First-principles data

Formula	Space group	Method	Result
trigonal S2Se2SnW	P-3m1	r2SCAN+rVV10	cell volume 131.8 Å³; number of formula units Z 1; volume per atom 21.96 Å³
BaGe	Cmcm	PBEsol	unit cell volume (8 atoms) 252.5 Å³
α-PbO	P4/nmm	optB86b-vdW	volume of the conventional unit cell (4 atoms) 81.36 Å³; volume per atom 20.34 Å³
trigonal B3PSb2	P3m1	PET-OMat-S (machine-learned potential)	unit cell volume 96.76 Å³; number of atoms in the cell 6
trigonal strontium manganese copper phosphide SrMnCuP2	P3m1	r²SCAN	volume of the unit cell (Z = 1) 98.70 Å³; volume per atom 19.74 Å³
ZrTa3Ge4	Pmm2	PBE	conventional cell volume 141.4 Å³; number of atoms in the cell 8
rhombohedral Cr2GeS6V	R3	PBEsol	volume of the unit cell (hexagonal axes, Z = 3) 507.1 Å³; volume per atom 16.90 Å³
monoclinic hafnium niobium nitride Hf5Nb2N7	C2/m	PBE	unit-cell volume (28 atoms) 323.0 Å³
tetragonal calcium palladium hydride Ca3Pd3H2	P4/mmm	r²SCAN	cell volume V (8 atoms) 134.3 Å³
tetragonal sodium zinc oxide Na2ZnO2	I4/mmm	r²SCAN	unit cell volume 140.9 Å³; number of atoms in the cell 10
monoclinic S2Se2SnZr	C2/m	rev-vdW-DF2	unit cell volume (Z = 2) 294.6 Å³
trigonal Ba-La-Zn-In compound BaLaZn2In2	P-3m1	HSE12	unit-cell volume (6 atoms) 173.6 Å³
orthorhombic potassium lithium manganese oxide KLiMn2O4	Cmcm	r2SCAN+U+rVV10	conventional cell volume 347.8 Å³; number of formula units Z 4; volume per atom 10.87 Å³
rhombohedral Cd4MgSe2Te3	R3m	LDA	cell volume V (hexagonal axes) 921.4 Å³; number of formula units Z 3
BaLu2ZnO5	Pnma	r²SCAN	conventional cell volume 477.4 Å³; number of atoms in the cell 36
Cs2BeTiO4	F-43m	r²SCAN	volume of the conventional unit cell 521.9 Å³; number of atoms in the cell 32
tetragonal strontium aluminum oxide Sr2AlO4	I4/mmm	r²SCAN	cell volume 179.4 Å³; number of atoms in the cell 14; volume per atom 12.82 Å³
Ca2GaSi	Amm2	r²SCAN	volume of the unit cell 199.8 Å³; number of formula units Z 2; volume per atom 24.97 Å³
2H-silver aluminum oxide	-	r²SCAN	volume of the unit cell (8 atoms) 87.96 Å³
rhombohedral Zr-Zn-Al compound Zr2ZnAl3	R-3m	PBEsol	cell volume (hexagonal axes) 305.5 Å³; number of formula units Z 3
trigonal rubidium gold selenide RbAu3Se2	P-3m1	r²SCAN	volume of the conventional unit cell (6 atoms) 178.1 Å³
Mg6CrO8	Fm-3m	r2SCAN+U	cell volume 588.0 Å³; number of atoms in the cell 60
orthorhombic rhenium cobalt phosphide Re5Co2P12	Pnnm	r²SCAN	unit cell volume (Z = 2) 539.2 Å³
monoclinic O5SeTi	C2/c	PET-OMat-S (machine-learned potential)	unit cell volume (Z = 4) 393.2 Å³